First-principles data

CaRh2Sn (space group Fm-3m) | DFT (r2SCAN) | reflectance (450 nm): 52 % | reflectance (550 nm): 47 % | reflectance (633 nm): 40 % | reflectance (650 nm): 41 %
triclinic C₁₄H₁₅Cl₂HgN₃ (space group P-1) | r2SCAN+rVV10 | electron mass (at 3° from a): 5.0 m_e | electron mass (at 6° from [01−1]): 11 m_e
orthorhombic Al₃As₂Sb (space group Imm2), +4.5% biaxial strain in the (010) plane | SCAN+rVV10 | volume: 26.4 Å³ per atom
ScRh–Ge(110) interface | DFT (r2SCAN) | interface energy: 0.40 J/m²
monoclinic Fe₂Cu₂Y₄Sr₂O₁₃ (space group C2/c) | r2SCAN+U | hole mass (along c): 0.87 m_e | hole mass (along b): 1.0 m_e
ScTa2Pt9 (space group P4/mmm) | DFT (r2SCAN) | plasma frequency: 2.44 eV | rms Fermi velocity: 2.44 ×10⁵ m/s | resistivity times mean free path: 22.9 ×10⁻¹⁶ Ω m² | lowest plasma frequency: 1.73 eV | highest plasma frequency: 2.72 eV | resistivity times mean free path along best axis: 17.9 ×10⁻¹⁶ Ω m²
double perovskite IrMgGd₂O₆ | DFT (r2SCAN) | nearest neighbours (Ir–O): 1.99 Å | nearest neighbours (Mg–O): 2.04 Å | nearest neighbours (Gd–O): 2.29 Å
TiAgCuAl9 (space group P4mm) | TM | density of states within about 0.4 eV of the Fermi level: 0.412 states/eV per atom
ZnInGaO4 (space group Cmcm), Mg on In's site | r2SCAN with HSE06 band edges (remark: further charges may be stable) | zero phonon line (electron capture at charge 0): 1.65 eV | relaxation energy (electron capture at charge 0): 1.00 eV | mean phonon energy (electron capture at charge 0): 49 meV | lower bound on the Huang Rhys factor (electron capture at charge 0): 20.4 | classical barrier to nonradiative capture (electron capture at charge 0): 0.10 eV | emission peak if radiative (electron capture at charge 0): 0.65 eV
tetragonal AlZn₂Ag₉ (space group P4/mmm), neutral antisite Ag on the Zn sublattice, 24-atom cell | r2SCAN+D3(BJ)-ATM+SOC | density of states within about 0.4 eV of the Fermi level: 0.267 states/eV per atom
AgCuIn2S4 (space group I-42m), Sr on Ag's site | DD-RSH-CAM | transition level above valence band (+1/0): 1.49 eV | transition level below conduction band (+1/0): 0.01 eV
orthorhombic GaKH₄ (space group Pnma), Zn substitutional on Ga | r2SCAN with HSE06 band edges (remark: further charges may be stable) | transition level above valence band (+1/-1): 3.36 eV | transition level below conduction band (+1/-1): 2.88 eV
orthorhombic AuSr₂N (space group Cmcm) | DFT (r2SCAN) | bulk modulus: 52 GPa
half-Heusler AuLiSb | DFT (r2SCAN) | absorption of a small sphere in water (400 to 700 nm): 34 μm²/μm³ | absorption of a small sphere in water (700 to 1350 nm): 5.0 μm²/μm³
monoclinic CuNBr (space group P2₁/c) | r2SCAN+rVV10 | volume: 21.3 Å³ per atom
tetragonal EuFr₂H₄ (space group I4/mmm) | r2SCAN+rVV10 | energy above hull: 46 meV/atom | density: 5.64 g/cm³ | formation energy with spin-orbit coupling: -0.390 eV/atom
trigonal MnHf₂Ba₃O₉ (space group P-3m1), neutral Li at an interstitial site, 30-atom cell, from the pure elements | DFT (r2SCAN) | formation energy: 0.44 eV
orthorhombic InBa₃Na (space group Cmcm) | r2SCAN+rVV10 | volume: 45.9 Å³ per atom
Hf4PdGa (space group I422) | DFT (r2SCAN) | interband ε2 (3 eV): 14 | interband ε2 (5 eV): 6.9
Ti5Te (space group P-62m) | DFT (r2SCAN) | colour CIELAB (L*): 81 | colour CIELAB (a*): 4 | colour CIELAB (b*): 1 | colour CIELAB (C*): 4
tetragonal Rb₇O₂Cl₃ (space group I4/mmm) | r2SCAN+rVV10 | nearest neighbours (Rb–O): 2.59 Å | nearest neighbours (Rb–Cl): 3.32 Å
Mo2Si3C5 (space group R3m), +1% biaxial strain in the (0001) plane | DFT (PBEsol) | volume: 11.3 Å³ per atom
Ca2V3O8 (space group C2/m) | r2SCAN+U and HSE06 | highest polar longitudinal frequency: 849 cm-1
Ba(AsF6)2 (space group P1), F vacancy, site 1a at 0.89 0.35 0.21 | r2SCAN+rVV10 with HSE06 band edges | unpaired electrons (charge +1): 0.00 | unpaired electrons (charge 0): 1 | unpaired electrons (charge -1): 0.00